PBEsol run on ordered Cs₀.₇₅Na₀.₂₅I (space group Pm3̄m, No. 221) finished: hole eff. mass (directional harmonic avg.) = 1.020 m_0, VRH shear modulus G = 4.74 GPa, Hill Young's modulus EH = 12.42 GPa, frequency of the highest optical mode at Γ in the computed cell = 78.98 1/cm, isotropic Poisson ratio (VRH) = 0.309, polycrystalline longitudinal elastic wave velocity vl = 2.147 km s⁻¹